DFT-r2SCAN run on MnCaSrSb2 (Pna2_1) finished: energy above the lowest-energy combination of other phases = 10 meV/atom
DFT-r2SCAN run on YTe (yttrium monotelluride) (P6_3/mmc) finished: energy above the lowest-energy combination of other phases = 16 meV/atom, DOS at the Fermi level = 0.62 per eV per atom
r²SCAN+rVV10 run on BaPt(CN)4 (P4/mmm) finished: energy above the lowest-energy combination of other phases = 156 meV/atom
DFT-r2SCAN run on Ga3Zn3Nb2 (R-3m) finished: energy above the lowest-energy combination of other phases = 39 meV/atom, DOS at the Fermi level = 0.29 per eV per atom
DFT-r2SCAN run on Li4SnS4 (lithium orthothiostannate) (C2/c) finished: energy above the lowest-energy combination of other phases = 66 meV/atom
DFT-r2SCAN run on Na2SiN2 (Ibam) finished: energy above the lowest-energy combination of other phases = 21 meV/atom
r²SCAN+rVV10 run on AuLi2I3 (C222) finished: energy above the lowest-energy combination of other phases = 31 meV/atom
DFT-r2SCAN run on InSBr (P21/c) finished: energy above the lowest-energy combination of other phases = -2 meV/atom